DFT results

We ran r2SCAN+rVV10 on K3NbO8 in I-42m and found that its total spin moment is 0.00 μB per formula unit.
When Sc2RuSi2 in C2/m is calculated with r2SCAN, the total magnetic moment per formula unit is 0.00 μB.
When Co3Fe3Ni2 in Immm is calculated with TASK, the net magnetic moment is 15.60 μB per formula unit.
We ran HSE06 on Ag3Cu3P12Si6Sn4 in R3m and found that its net moment is 0.00 μB/formula unit.
We ran WC on Fe2Pd in Cmmm (remark: another spin order may be lower) and found that its total magnetic moment is 5.84 μB per formula unit.
When SbU in Fm-3m is calculated with PBEsol (remark: another spin order may be lower), the magnetic moment is 2.62 μB/formula unit.
We ran r2SCAN on La5Mg in R32 and found that its net magnetic moment is 0.00 μB per formula unit.
When NScTi2 in Cmmm is calculated with r2SCAN+rVV10, the net moment is 0.00 μB/formula unit.
When Gd3MnB7 in Cmcm is calculated with r2SCAN, the magnetic moment is 20.71 μB per formula unit.
When Cr2O4PbRb3 in P1 is calculated with r2SCAN+rVV10 (remark: the magnetic order is undecided), the total spin moment is 1.5 μB per formula unit.
We ran r2SCAN on YNiBeB in P212121 and found that its total magnetic moment is 0.00 μB/formula unit.
We ran r2SCAN on LiAuSb in F-43m and found that its net magnetic moment is 0.00 μB per formula unit.